NaPTeO5 (P-1) by r²SCAN -> hole mass mh at 2° off the b-axis 0.93 m_e, hole effective mass at 22 degrees from the direction perpendicular to the bc plane 3.3 m_e, effective mass of holes at an angle of 8° to [10−1] 5.7 m_e
CsRuP2O7 (C2) by r²SCAN shifted to the HSE06 gap -> calculated absorption onset energy minus bandgap 0.02 eV, optical absorption edge at 10 μm⁻¹ (direct transitions only) 5.93 eV, direct contribution to the absorption coefficient at 589 nm 0.00 per μm, maximum theoretical PV efficiency for a 0.5-micrometer-thick absorber (direct absorption only) 7.1 %
SrIn2TiF8 (P2/m) by r²SCAN+U+rVV10 -> energy above the convex hull 143 meV/atom, volumetric mass density 4.25 g/cm3
In3SeBr7 (P3m1) by r²SCAN+rVV10 -> n-type DOS effective mass 0.42 m_e, effective density of states in the conduction band at room temperature 6.7e+18 cm⁻³, energy distance from the lowest conduction band to the next 0.00 eV, hole effective mass mh* 4.7 m_e, effective hole mass for density of states calculations 11 m_e, effective density of states at the valence band edge at room temperature 8.7e+20 cm⁻³
RbAlF4 (rubidium tetrafluoroaluminate) (P4/mbm), p-type conduction by HSE06 + spin-orbit coupling -> S (900 K, doping 1e+18 cm⁻³) 892 μV K⁻¹, S (900 K, doping 1e+19 cm⁻³) 694 μV K⁻¹, S (900 K, doping 1e+20 cm⁻³) 496 μV K⁻¹, S (900 K, doping 1e+21 cm⁻³) 297 μV K⁻¹
NaCoNp2O8 (Cmmm) by r²SCAN -> volume 12.7 Å³ per atom
tetragonal silver indium disulfide by a fit to the RPA's screening (on r²SCAN's bands) -> screening parameter 1.22 Å⁻¹
Zr4SnGe (P4/mcc) by r²SCAN -> electronic density of states at the Fermi level N(EF) 0.48 per eV per atom